formula & space group & theory & reflectance (λ = 450 nm) [%] & reflectance (λ = 550 nm) [%] & reflectance (λ = 633 nm) [%] & reflectance (λ = 650 nm) [%] \\
\hline
SrFe$_2$Ga$_9$ & P6/mmm & r2SCAN & 60 & 63 & 59 & 58 \\
BaCaAgZn & F$\bar{4}$3m & r2SCAN & 49 & 43 & 47 & 48 \\
MgCu$_4$Ag & F$\bar{4}$3m & r2SCAN & 58 & 68 & 80 & 81 \\
MgHfCoNi & F$\bar{4}$3m & r2SCAN & 41 & 52 & 54 & 55 \\
PdCu$_4$Au & P2$_1$/m & r2SCAN & 58 & 64 & 68 & 69 \\
BaSrAs$_3$ & Cmmm & r2SCAN+rVV10 & 35 & 24 & 23 & 24 \\
YbRhSn & P$\bar{6}$2m & r2SCAN & 51 & 50 & 56 & 59 \\
V$_2$Co$_2$Rh & P4/mbm & r2SCAN & 68 & 66 & 63 & 63 \\
La3Rh9GeB2 & P-3m1 & r2SCAN & 50 & 54 & 55 & 56 \\
YPt$_6$Cu$_6$ & Immm & r2SCAN & 57 & 60 & 62 & 63 \\
ScZrNiRu & F$\bar{4}$3m & r2SCAN & 42 & 46 & 47 & 47 \\
Sr$_2$ZnSi & P2$_1$/m & r2SCAN & 41 & 47 & 51 & 51 \\